When Cr2O3 [R-3c] is calculated with DFT-HSE06, the size of the largest magnetic moment inside any chromium atomic sphere is 2.43 Bohr magnetons. In the lab, it shows an ordered moment of 2.76 μB (corundum, for Cr, extrapolated to 0 K).
When CsHgZnF6 [Imma] is calculated with DFT-HSE06, the size of the largest magnetic moment inside any mercury atomic sphere is 0.29 Bohr magnetons and the size of the largest magnetic moment inside any fluorine atomic sphere is 0.16 Bohr magnetons.
When BaFe2Nb2O9 [Fmm2] is calculated with DFT-HSE06, the size of the largest magnetic moment inside any iron atomic sphere is 3.77 Bohr magnetons and the size of the largest magnetic moment inside any oxygen atomic sphere is 0.22 Bohr magnetons.
When SrMnO3 [Pm-3m] is calculated with DFT-HSE06, the size of the largest magnetic moment inside any manganese atomic sphere is 2.54 Bohr magnetons. In experiments on SrMnO3 (Pm-3m), the ordered moment is 2.6 μB (cubic perovskite, for Mn).
We ran DFT-HSE06 on TlVAsI6 [P312] and found that its size of the largest magnetic moment inside any vanadium atomic sphere is 2.67 Bohr magnetons.
We ran DFT-HSE06 on Ag2MgGaS4 [I-4] and found that its size of the largest magnetic moment inside any silver atomic sphere is 0.17 Bohr magnetons and its size of the largest magnetic moment inside any sulfur atomic sphere is 0.12 Bohr magnetons.
We ran DFT-HSE06 on CuNiCo4S8 [F-43m] and found that its size of the largest magnetic moment inside any nickel atomic sphere is 1.38 Bohr magnetons.
When LaRhPdP2 [P4/nmm] is calculated with DFT-HSE06, the size of the largest magnetic moment inside any rhodium atomic sphere is 0.44 Bohr magnetons.